Computed values

Within r2SCAN, orthorhombic Y-Ru-Ag compound Y₅RuAg₂ (space group No. 55) is found to have a plasma frequency of 2.30 eV, a rms Fermi velocity of 2.54 ×10⁵ m/s, a resistivity times mean free path of 25.9 ×10⁻¹⁶ Ω m², a lowest plasma frequency of 1.91 eV, a highest plasma frequency of 2.83 eV and a resistivity times mean free path along best axis of 18.7 ×10⁻¹⁶ Ω m².

Within PET-OMat-S (machine-learned potential), tetragonal strontium manganese silver phosphide (SrMnAgP) (space group No. 129) (remark: without LO-TO splitting) is found to have a top optical phonon of 358 cm-1.

Within r2SCAN, orthorhombic rubidium dysprosium double sulfate (space group No. 52) (remark: without LO-TO splitting) is found to have a top optical phonon of 1213 cm-1.

Within r²SCAN+rVV10 with HSE06 band edges, Al substituting for Mg in orthorhombic rubidium magnesium arsenide (Rb₂Mg₅As₄) (space group No. 63) (at (0.14, 0.37, 0.25), Wyckoff 8g, synthesis conditions most conducive to this defect) (remark: further charges may be stable) is found to have a formation energy with Fermi level in mid gap of 0.21 eV.

CaCoP (space group C2/m) was studied in r2SCAN, where its field gradient Vzz (Ca) equals -2.07 ×10²¹ V/m², its field gradient's asymmetry (Ca) equals 0.56, its quadrupole coupling size (Ca) equals 2.05 MHz, its highest NQR line (Ca) equals 0.424 MHz, its field gradient Vzz (Co) equals -3.39 ×10²¹ V/m² and its field gradient's asymmetry (Co) equals 0.53.

Within r2SCAN, In2Ru2O7 (space group Fd-3m) is found to have a gap slope with pressure of -2.9 meV/GPa, a calculated gap slope with log volume of 0.61 eV, a calculated least direct gap slope with log volume of 0.69 eV, a log moment slope with log volume of 0.19 and a hydrostatic bulk modulus of 210 GPa.

rhombohedral GeSb₂Se₄ (space group No. 166) was studied in r²SCAN+D4, where its volume equals 25.8 Å³/atom.

Within r²SCAN+rVV10, cubic CdS (110) with a cubic Lu₂O₃ (110) overlayer is found to have a work of separation of 0.793 J/m², a shortest distance across of 2.22 Å and an interface dipole of -1.59 eV.

Within optPBE-vdW, Bi substituting for As in tetragonal barium rhodium gallium arsenide (BaRh₂GaAs) (space group No. 107) (substitution level 1/5) is found to have a density of states within about 0.4 eV of the Fermi level of 0.386 states/eV per atom.

orthorhombic La-Ir-Pt compound LaIrPt (space group No. 74) was studied in r2SCAN, where its mean Bader charge (La) equals 1.50 e, its mean Bader charge (Ir) equals -0.73 e and its mean Bader charge (Pt) equals -0.77 e.

cubic WTaBaCsO₆ (space group No. 216) was studied in r2SCAN, where its calculated band gap equals 0.00 eV.

A vacant Zn site in tetragonal Zn₃Mg₂SeS₄ (space group No. 119) (at (0, 0, 0), Wyckoff 2a) was studied in r²SCAN with HSE06 band edges (remark: further charges may be stable), where its zero phonon line (electron capture at charge -1) equals 1.96 eV, its relaxation energy (electron capture at charge -1) equals 0.52 eV, its mean phonon energy (electron capture at charge -1) equals 26 meV, its lower bound on the Huang Rhys factor (electron capture at charge -1) equals 19.9, its classical barrier to nonradiative capture (electron capture at charge -1) equals 1.00 eV and its emission peak if radiative (electron capture at charge -1) equals 1.44 eV.

Within r2SCAN, hexagonal magnesium manganese nitride (Mg₆MnN₅) (space group No. 193) is found to have an energy above hull of 100 meV/atom, a cohesive energy of 3.91 eV/atom and a density of 3.07 g/cm³.

Within r²SCAN+rVV10, orthorhombic ZnCaSrSbAs (space group No. 36) is found to have a quadrupole coupling size (Ca) of 0.774 MHz, a highest NQR line (Ca) of 0.155 MHz, a field gradient Vzz (Zn) of -2.20 ×10²¹ V/m², a field gradient's asymmetry (Zn) of 0.60, a quadrupole coupling size (Zn) of 6.49 MHz and a highest NQR line (Zn) of 1.83 MHz.

monoclinic Ti-Rh-Zn compound TiRhZn (space group No. 15) was studied in vdW-DF-C09 (remark: doubtful: it includes the strain energy of another functional's geometry), where its energy of formation equals -0.59 eV/atom.

hexagonal Ba₇Cl₂F₁₂ (space group No. 174) was studied in r2SCAN, where its electronic permittivity equals 2.57, its ionic permittivity equals 7.26, its refractive index equals 1.60, its birefringence equals 0.004, its reflectance below the gap equals 0.054 and its electronic polarisability equals 33.5 Å³ per formula unit.

Within r²SCAN+rVV10, trigonal GeSb₄Se₄ (space group No. 164) is found to have a bulk over shear modulus of 1.60, a longitudinal sound speed of 3.31 km/s, a transverse sound speed of 1.93 km/s, a mean sound speed of 2.14 km/s, a Debye temperature of 212 K and a minimum lattice thermal conductivity of 0.44 W/(m K).

Na3Th2PaTe6 (space group C2/m) was studied in r²SCAN+rVV10, where its states at the Fermi level equals 0.35 per eV per atom.

Within r2SCAN, monoclinic barium gold tin antimonide (Ba₂Au₆SnSb) (space group No. 12) is found to have a reflectance (450 nm) of 54 %, a reflectance (550 nm) of 57 %, a reflectance (633 nm) of 61 % and a reflectance (650 nm) of 62 %.

A vacant La site in rhombohedral potassium lanthanum telluride (KLaTe₂) (space group No. 166) was studied in r²SCAN+rVV10 with HSE06 band edges (remark: further charges may be stable), where its emission width at 300 K (electron capture at charge -2) equals 0.32 eV.

Within PET-OMat-S (machine-learned potential), YAl2Ga6 (space group P6/mmm) is found to have an energy of formation of -0.11 eV/atom.

tetragonal Ti-In compound Ti₃In (space group No. 123) was studied in LDA, where its calculated band gap equals 0.00 eV.

Within r2SCAN, CaH2 (space group Fm-3m) (started as Pa-3) is found to have an energy relative to the rutile structure of -97.50 meV/atom.

the (0 0 1) orthorhombic Hf-Pd-Al compound HfPd₈Al₂ surface (space group No. 71) (t_film = 12.2 Å) was studied in r²SCAN+SOC, where its work function equals 4.69 eV.